First-principles data

Sr3Zn2Ge4 (C2/m) was studied in DFT-r2SCAN, where its Vzz at the Zn nucleus equals 7.52 ×10²¹ V/m², its quadrupole asymmetry parameter for zinc equals 0.23, its magnitude of the Zn quadrupole coupling constant equals 22.2 MHz and its highest nuclear quadrupole resonance frequency of zinc equals 6.59 MHz.
Within DFT-r2SCAN, SrZr(BO₃)₂ (R-3, no. 148) is found to have a Vzz at the O nucleus of -5.40 ×10²¹ V/m², a quadrupole asymmetry parameter for oxygen of 0.97, a magnitude of the O quadrupole coupling constant of 3.35 MHz and a highest nuclear quadrupole resonance frequency of oxygen of 0.889 MHz.
Ag₅ZnGa₂ (Pbam, no. 55) was studied in DFT-r2SCAN, where its Vzz at the Zn nucleus equals -1.86 ×10²¹ V/m², its quadrupole asymmetry parameter for zinc equals 0.30, its magnitude of the Zn quadrupole coupling constant equals 5.48 MHz, its highest nuclear quadrupole resonance frequency of zinc equals 1.62 MHz, its Vzz at the Ga nucleus equals 0.83 ×10²¹ V/m² and its quadrupole asymmetry parameter for gallium equals 0.42.
Within DFT-r2SCAN, Ti2V2Ru (I4/mmm) is found to have a Vzz at the Ti nucleus of 0.58 ×10²¹ V/m², a quadrupole asymmetry parameter for titanium of 0.43, a magnitude of the Ti quadrupole coupling constant of 3.49 MHz, a highest nuclear quadrupole resonance frequency of titanium of 0.734 MHz, a Vzz at the V nucleus of 1.89 ×10²¹ V/m² and a quadrupole asymmetry parameter for vanadium of 0.60.
Within r²SCAN+rVV10, Si₃CCl₇ (C2/c, no. 15) is found to have a Vzz at the C nucleus of -0.49 ×10²¹ V/m² and a quadrupole asymmetry parameter for carbon of 0.25.
AgNi₂Se₃ (P-3m1, no. 164) was studied in DFT-r2SCAN, where its Vzz at the Ag nucleus equals -2.81 ×10²¹ V/m², its quadrupole asymmetry parameter for silver equals 0.00, its Vzz at the Se nucleus equals 8.98 ×10²¹ V/m² and its quadrupole asymmetry parameter for selenium equals 0.97.
Within DFT-r2SCAN, La₄NiCu₃ (Pmm2, no. 25) is found to have a Vzz at the Ni nucleus of -4.68 ×10²¹ V/m², a quadrupole asymmetry parameter for nickel of 0.04, a magnitude of the Ni quadrupole coupling constant of 18.3 MHz and a highest nuclear quadrupole resonance frequency of nickel of 9.18 MHz.
Ti₅AlSn₂ (I4/mcm, no. 140) was studied in DFT-r2SCAN, where its Vzz at the Al nucleus equals 0.59 ×10²¹ V/m², its quadrupole asymmetry parameter for aluminum equals 0.00, its magnitude of the Al quadrupole coupling constant equals 2.09 MHz, its highest nuclear quadrupole resonance frequency of aluminum equals 0.628 MHz, its Vzz at the Sn nucleus equals 8.93 ×10²¹ V/m² and its quadrupole asymmetry parameter for tin equals 0.76.
SrZn₂MnF₈ (I-4, no. 82) was studied in r²SCAN+U, where its Vzz at the Sr nucleus equals -2.14 ×10²¹ V/m², its quadrupole asymmetry parameter for strontium equals 0.00, its magnitude of the Sr quadrupole coupling constant equals 15.8 MHz, its highest nuclear quadrupole resonance frequency of strontium equals 2.63 MHz, its Vzz at the Mn nucleus equals 0.051 ×10²¹ V/m² and its quadrupole asymmetry parameter for manganese equals 0.00.
Within DFT-r2SCAN, Hf₄FeSi (P4/mcc, no. 124) is found to have a Vzz at the Si nucleus of 4.38 ×10²¹ V/m² and a quadrupole asymmetry parameter for silicon of 0.00.
Within DFT-r2SCAN, Pt₇Ga₂Sn (I4/mmm, no. 139) is found to have a Vzz at the Ga nucleus of 0.27 ×10²¹ V/m², a quadrupole asymmetry parameter for gallium of 0.00, a magnitude of the Ga quadrupole coupling constant of 1.13 MHz, a highest nuclear quadrupole resonance frequency of gallium of 0.567 MHz, a Vzz at the Sn nucleus of -1.98 ×10²¹ V/m² and a quadrupole asymmetry parameter for tin of 0.00.
Fr₂LiAl₃F₁₂ (R-3m, no. 166) was studied in DFT-r2SCAN, where its Vzz at the Al nucleus equals -2.97 ×10²¹ V/m², its quadrupole asymmetry parameter for aluminum equals 0.08, its magnitude of the Al quadrupole coupling constant equals 10.5 MHz and its highest nuclear quadrupole resonance frequency of aluminum equals 3.15 MHz.